[DFT-r2SCAN] AgZnScF6 in No. 163: m*_DOS (electrons) = 0.58 m₀, effective conduction band density of states (300 K) = 1.1e+19 per cm³, energy separation to the next conduction band = 1.12 eV, hole effective mass mh* = 11 m₀, mdh* = 25 m₀, 300 K effective density of valence-band states NV = 3.1e+21 per cm³
[r2SCAN+rVV10] Na4SrSb2 in No. 166: m*_DOS (electrons) = 0.14 m₀, effective conduction band density of states (300 K) = 1.2e+18 per cm³, energy separation to the next conduction band = 1.18 eV, hole effective mass mh* = 0.59 m₀, mdh* = 1.9 m₀, 300 K effective density of valence-band states NV = 6.6e+19 per cm³
[DFT-r2SCAN] Mg2TaPd3Sb3 in No. 9: m*_DOS (electrons) = 2.4 m₀, effective conduction band density of states (300 K) = 9.2e+19 per cm³, energy separation to the next conduction band = 0.03 eV, hole effective mass mh* = 0.61 m₀, mdh* = 0.66 m₀, 300 K effective density of valence-band states NV = 1.3e+19 per cm³
[r2SCAN+rVV10] Mg3MnTe4 in Pmn21: m*_DOS (electrons) = 5.3 m₀, effective conduction band density of states (300 K) = 3.1e+20 per cm³, gap to the next-higher conduction band in the same spin channel = 0.00 eV, hole effective mass mh* = 1.8 m₀, mdh* = 3.1 m₀, 300 K effective density of valence-band states NV = 1.4e+20 per cm³
[DFT-r2SCAN] CeHo3S6 in P21/m: m*_DOS (electrons) = 0.55 m₀, effective conduction band density of states (300 K) = 1e+19 per cm³, gap to the next-higher conduction band in the same spin channel = 0.31 eV, separation between the spin-up and spin-down conduction band minima = 0.13 eV, mdh* = 21 m₀, 300 K effective density of valence-band states NV = 2.4e+21 per cm³
[r2SCAN+U] LiWSb2O8 in No. 65: m*_DOS (electrons) = 0.42 m₀, effective conduction band density of states (300 K) = 6.8e+18 per cm³, gap to the next-higher conduction band in the same spin channel = 0.88 eV, hole effective mass mh* = 3.5 m₀, mdh* = 5.7 m₀, 300 K effective density of valence-band states NV = 3.4e+20 per cm³
[r2SCAN+rVV10] Rb2NbI2Cl4 in No. 69: m*_DOS (electrons) = 2.3 m₀, effective conduction band density of states (300 K) = 9e+19 per cm³, gap to the next-higher conduction band in the same spin channel = 0.27 eV, hole effective mass mh* = 14 m₀, mdh* = 11 m₀, 300 K effective density of valence-band states NV = 9.1e+20 per cm³
[DFT-r2SCAN] Sr3ZnSb2O9 in No. 164: m*_DOS (electrons) = 0.24 m₀, effective conduction band density of states (300 K) = 3e+18 per cm³, energy separation to the next conduction band = 4.36 eV, hole effective mass mh* = 1.8 m₀, mdh* = 6.4 m₀, 300 K effective density of valence-band states NV = 4.1e+20 per cm³
[DFT-r2SCAN] Mg5CdS6 in No. 12: m*_DOS (electrons) = 0.70 m₀, effective conduction band density of states (300 K) = 1.5e+19 per cm³, energy separation to the next conduction band = 1.85 eV, hole effective mass mh* = 0.68 m₀, mdh* = 0.89 m₀, 300 K effective density of valence-band states NV = 2.1e+19 per cm³
[r2SCAN+U] Na3LiZnFeO6 in No. 5: m*_DOS (electrons) = 21 m₀, effective conduction band density of states (300 K) = 2.3e+21 per cm³, gap to the next-higher conduction band in the same spin channel = 0.93 eV, hole effective mass mh* = 17 m₀, mdh* = 18 m₀, 300 K effective density of valence-band states NV = 1.9e+21 per cm³
[DFT-r2SCAN] GdYAg2Se4 in No. 35: m*_DOS (electrons) = 0.39 m₀, effective conduction band density of states (300 K) = 6.1e+18 per cm³, gap to the next-higher conduction band in the same spin channel = 0.25 eV, hole effective mass mh* = 0.60 m₀, mdh* = 0.58 m₀, 300 K effective density of valence-band states NV = 1.1e+19 per cm³
[DFT-r2SCAN] Ag2ZnF8 in P21/c: m*_DOS (electrons) = 4.1 m₀, effective conduction band density of states (300 K) = 2.1e+20 per cm³, energy separation to the next conduction band = 0.00 eV, hole effective mass mh* = 4.7 m₀, mdh* = 10 m₀, 300 K effective density of valence-band states NV = 7.9e+20 per cm³
[DFT-r2SCAN] K2InGaF6 in No. 148: m*_DOS (electrons) = 1.1 m₀, effective conduction band density of states (300 K) = 2.9e+19 per cm³, energy separation to the next conduction band = 1.64 eV, hole effective mass mh* = 2.9 m₀, mdh* = 10 m₀, 300 K effective density of valence-band states NV = 8.4e+20 per cm³
[r2SCAN+rVV10] RbCuAsCl6 in No. 5: m*_DOS (electrons) = 6.3 m₀, effective conduction band density of states (300 K) = 3.9e+20 per cm³, gap to the next-higher conduction band in the same spin channel = 2.72 eV, separation between the spin-up and spin-down conduction band minima = 2.78 eV, hole effective mass mh* = 13 m₀, mdh* = 9.5 m₀
[DFT-r2SCAN] HgMnPoO6 in P312: m*_DOS (electrons) = 0.34 m₀, effective conduction band density of states (300 K) = 4.9e+18 per cm³, gap to the next-higher conduction band in the same spin channel = 1.17 eV, hole effective mass mh* = 1.6 m₀, mdh* = 2.5 m₀, 300 K effective density of valence-band states NV = 9.8e+19 per cm³
[DFT-r2SCAN] Y5ScN6 in C2/m: m*_DOS (electrons) = 0.62 m₀, effective conduction band density of states (300 K) = 1.2e+19 per cm³, energy separation to the next conduction band = 1.42 eV, hole effective mass mh* = 0.50 m₀, mdh* = 1.1 m₀, 300 K effective density of valence-band states NV = 3e+19 per cm³
[r2SCAN+rVV10] Cs2AuBr4 in P4/mmm: m*_DOS (electrons) = 11 m₀, effective conduction band density of states (300 K) = 9.3e+20 per cm³, gap to the next-higher conduction band in the same spin channel = 1.61 eV, hole effective mass mh* = 3.7 m₀, mdh* = 8.3 m₀, 300 K effective density of valence-band states NV = 6e+20 per cm³
[r2SCAN+rVV10] C24H34N2O2Si2 in No. 2: m*_DOS (electrons) = 4.3 m₀, effective conduction band density of states (300 K) = 2.3e+20 per cm³, energy separation to the next conduction band = 0.20 eV, hole effective mass mh* = 42 m₀, mdh* = 12 m₀, 300 K effective density of valence-band states NV = 1.1e+21 per cm³
[r2SCAN+rVV10] NaBiMgCl6 in No. 163: m*_DOS (electrons) = 1.9 m₀, effective conduction band density of states (300 K) = 6.5e+19 per cm³, energy separation to the next conduction band = 0.00 eV, hole effective mass mh* = 4.5 m₀, mdh* = 12 m₀, 300 K effective density of valence-band states NV = 1.1e+21 per cm³
[r2SCAN+rVV10] C14H20O2 in No. 2: m*_DOS (electrons) = 5.2 m₀, effective conduction band density of states (300 K) = 3e+20 per cm³, energy separation to the next conduction band = 0.00 eV, hole effective mass mh* = 2.9 m₀, mdh* = 4.5 m₀, 300 K effective density of valence-band states NV = 2.4e+20 per cm³
[DFT-r2SCAN] K4ZnSi2O7 in P-1: m*_DOS (electrons) = 0.55 m₀, effective conduction band density of states (300 K) = 1e+19 per cm³, energy separation to the next conduction band = 2.03 eV, hole effective mass mh* = 8.4 m₀, mdh* = 14 m₀, 300 K effective density of valence-band states NV = 1.3e+21 per cm³
[r2SCAN+rVV10] C14H11Cl3N4O2 in No. 2: m*_DOS (electrons) = 6.7 m₀, effective conduction band density of states (300 K) = 4.4e+20 per cm³, energy separation to the next conduction band = 0.01 eV, hole effective mass mh* = 10 m₀, mdh* = 12 m₀, 300 K effective density of valence-band states NV = 1e+21 per cm³
[DFT-r2SCAN] SrEr2S4 in Pnma: m*_DOS (electrons) = 0.58 m₀, effective conduction band density of states (300 K) = 1.1e+19 per cm³, energy separation to the next conduction band = 0.30 eV, hole effective mass mh* = 0.95 m₀, mdh* = 1.4 m₀, 300 K effective density of valence-band states NV = 4.1e+19 per cm³
[DFT-r2SCAN] Rb3Na2NpO6 in C2/m: m*_DOS (electrons) = 44 m₀, effective conduction band density of states (300 K) = 7.3e+21 per cm³, energy separation to the next conduction band = 0.87 eV, hole effective mass mh* = 4.9 m₀, mdh* = 10 m₀, 300 K effective density of valence-band states NV = 8.5e+20 per cm³